Computed values

- triclinic C₂₂H₃₂CoN₂O₁₀ (space group P1): r²SCAN+rVV10 mean Bader effective charge QB of N -1.10 e, mean Bader effective charge QB of H 0.20 e, mean Bader effective charge QB of Co 1.36 e, mean Bader effective charge QB of C 0.32 e, mean Bader effective charge QB of O -1.25 e
- monoclinic FeNi₃Rh₂ (space group C2/m): DFT (r2SCAN) mean Bader effective charge QB of Fe 0.57 e, mean Bader effective charge QB of Ni 0.05 e, mean Bader effective charge QB of Rh -0.37 e